Crystal, Space group, Theory, Formation energy from the elements [eV atom⁻¹]
Ba6PdAg2, P21/c, r2SCAN, -0.26